First-principles data

When AgPtVW in Pmmm is calculated with HSE12s, the cell volume V is 59.82 Å³ and the number of formula units Z is 1. When Fe₃Mn in P-6m2 is calculated with r²SCAN, the conventional cell volume (Z = 1) is 40.36 Å³. When Ge₂SiSn in Amm2 is calculated with GGA-PBEsol, the cell volume V is 395.3 Å³, the number of atoms in the cell is 16 and the volume per atom is 24.70 Å³. When Al₂C₂Cr₃LiO₁₂ in R-3 is calculated with r²SCAN, the conventional cell volume (hexagonal axes, 60 atoms) is 563.4 Å³. We ran r²SCAN on Hf₅Ir in C2/m and found that its conventional cell volume (12 atoms) is 246.6 Å³. We ran r²SCAN on BMgRh₃ in Amm2 and found that its unit-cell volume (10 atoms) is 132.1 Å³. When CuGa₂Pd in P4/mmm is calculated with MACE-MPA-0 (machine-learned potential), the unit cell volume (Z = 1) is 57.75 Å³. When MoPtSeTe₃ in P3m1 is calculated with rev-vdW-DF2, the unit cell volume is 146.0 Å³, the number of formula units Z is 1 and the volume per atom is 24.33 Å³. We ran r²SCAN on Cu₂MnPd in Pmmn and found that its unit cell volume is 105.8 Å³ and its number of formula units Z is 2. When Cl₆K₂Ni in Fm-3m is calculated with GGA-PBE, the unit cell volume is 942.8 Å³ and the number of formula units Z is 4. We ran optB88-vdW on Li2Au3H6 in C2/m and found that its unit cell volume is 268.6 Å³ and its number of formula units Z is 2. When NaNbO₃ in P4mm is calculated with LDA, the volume of the conventional unit cell (Z = 1) is 59.67 Å³ and the volume per atom is 11.93 Å³. When CMoNTi in P3m1 is calculated with AM05, the unit cell volume is 80.13 Å³, the number of formula units Z is 2 and the volume per atom is 10.02 Å³. We ran GGA-PBEsol on AgIn₄ in I4/mmm and found that its unit-cell volume is 232.2 Å³ and its number of atoms in the cell is 10. We ran r²SCAN on AgF₆Na₂ in P2₁/c and found that its volume of the unit cell (Z = 2) is 253.4 Å³. We ran r2SCAN+rVV10 on O₂Sc₂Sn in I4/mmm and found that its conventional cell volume is 168.8 Å³, its number of formula units Z is 2 and its volume per atom is 16.88 Å³. When La2W2N5H in Amm2 is calculated with r²SCAN, the volume of the conventional unit cell is 249.6 Å³ and the number of atoms in the cell is 20. When Ba₂InOSr in P4/mmm is calculated with r²SCAN, the cell volume V (Z = 1) is 158.5 Å³. When AsCuO₂ in C2 is calculated with MACE-MPA-0 (machine-learned potential), the cell volume (Z = 4) is 256.7 Å³ and the volume per atom is 16.04 Å³. We ran rMS-RPBEl on Cd₃HgTe₄ in Pm-3m and found that its unit cell volume (8 atoms) is 224.7 Å³. When CaMoF6 in P4/mnc is calculated with r2SCAN+U, the cell volume V (Z = 2) is 293.1 Å³. When InAsO4 in I-4 is calculated with SevenNet-0 (machine-learned potential), the cell volume V is 240.6 Å³, the number of atoms in the cell is 12 and the volume per atom is 20.05 Å³. When Ga₂P₄SiZn in I-42m is calculated with WC, the unit cell volume (16 atoms) is 314.9 Å³. We ran MACE-MPA-0 (machine-learned potential) on Ge₅Si₃ in Pm and found that its unit-cell volume (8 atoms) is 178.0 Å³. When AuInTi₆ in Pm-3 is calculated with r²SCAN, the unit-cell volume is 137.4 Å³ and the number of formula units Z is 1. We ran GGA-PBE on In2Ga2As3Sb in P3m1 and found that its unit cell volume (8 atoms) is 226.0 Å³. When ClCuLaO₇V₂ in P4/mmm is calculated with GGA-PBEsol, the unit cell volume is 152.5 Å³ and the number of formula units Z is 1. We ran HSE on AuGaLaZn₂ in I-4m2 and found that its conventional cell volume is 205.0 Å³ and its number of atoms in the cell is 10. We ran HSE on C₂Sc₃Y in R-3m and found that its cell volume V (hexagonal axes, Z = 6) is 682.6 Å³. We ran r2SCAN+rVV10 on AsKRaS₄ in P2₁/m and found that its unit-cell volume (14 atoms) is 412.0 Å³. When AlTi4N3 in P63/mmc is calculated with vdW-DF-cx, the volume of the conventional unit cell is 177.9 Å³, the number of atoms in the cell is 16 and the volume per atom is 11.12 Å³. When InLa₂Mg₂ in C2/m is calculated with r²SCAN, the cell volume V (Z = 4) is 574.8 Å³ and the volume per atom is 28.74 Å³.